Simulation summary

## PbFCl-type BaBrF
r2SCAN+rVV10 results
Ba-projected mean phonon frequency: 100 cm⁻¹
Br-projected mean phonon frequency: 95 cm⁻¹
F-projected mean phonon frequency: 227 cm⁻¹

## Pd7Mn in Fm-3m, #225
r²SCAN results
Mn-projected mean phonon frequency: 162 cm⁻¹
Pd-projected mean phonon frequency: 143 cm⁻¹

## In4MnAgS8 in R3m, #160
r²SCAN results
Ag-projected mean phonon frequency: 85 cm⁻¹
Mn-projected mean phonon frequency: 169 cm⁻¹
In-projected mean phonon frequency: 115 cm⁻¹
S-projected mean phonon frequency: 233 cm⁻¹

## GaAuS2 in Cc, #9
r²SCAN results
Au-projected mean phonon frequency: 74 cm⁻¹
Ga-projected mean phonon frequency: 173 cm⁻¹
S-projected mean phonon frequency: 274 cm⁻¹

## PdSe in P42/m, #84
r²SCAN results
Pd-projected mean phonon frequency: 143 cm⁻¹
Se-projected mean phonon frequency: 185 cm⁻¹

## RhRb2F6 in P-3m1, #164
r²SCAN results
Rb-projected mean phonon frequency: 80 cm⁻¹
Rh-projected mean phonon frequency: 271 cm⁻¹
F-projected mean phonon frequency: 275 cm⁻¹

## CuDyPbSe3 in Pnma, #62
r²SCAN results
Pb-projected mean phonon frequency: 46 cm⁻¹
Dy-projected mean phonon frequency: 100 cm⁻¹
Cu-projected mean phonon frequency: 112 cm⁻¹
Se-projected mean phonon frequency: 134 cm⁻¹

## GaCdCuS3 in Cm, #8
r²SCAN results
Cu-projected mean phonon frequency: 112 cm⁻¹
Cd-projected mean phonon frequency: 99 cm⁻¹
Ga-projected mean phonon frequency: 176 cm⁻¹
S-projected mean phonon frequency: 268 cm⁻¹

## FeHfSi in Pnma, #62
r²SCAN results
phonon band centre: 231 cm⁻¹
equivalent Debye temperature for the first phonon frequency moment: 443 K
largest phonon band gap: 71 cm⁻¹
energy of zero-point lattice vibrations: 43.0 meV atom⁻¹
gravimetric heat capacity at constant volume (298 K): 0.253 kJ/(kg K)

## CsSnSe2S in P-1
r2SCAN+rVV10 results
Cs-projected mean phonon frequency: 55 cm⁻¹
Sn-projected mean phonon frequency: 140 cm⁻¹
Se-projected mean phonon frequency: 129 cm⁻¹
S-projected mean phonon frequency: 220 cm⁻¹

## C2H4K2N8O2 in P21/c, #14
r2SCAN+rVV10 results
K-projected mean phonon frequency: 122 cm⁻¹
C-projected mean phonon frequency: 954 cm⁻¹
O-projected mean phonon frequency: 358 cm⁻¹
N-projected mean phonon frequency: 701 cm⁻¹
H-projected mean phonon frequency: 1691 cm⁻¹

## BaKPS4 in Pnma, #62
r2SCAN+rVV10 results
K-projected mean phonon frequency: 85 cm⁻¹
Ba-projected mean phonon frequency: 88 cm⁻¹
P-projected mean phonon frequency: 413 cm⁻¹
S-projected mean phonon frequency: 226 cm⁻¹